Calculated properties

At the r2SCAN+D4 level, orthorhombic BiOF (space group Pnma) shows a conventional cell volume (12 atoms) of 172.4 Å³.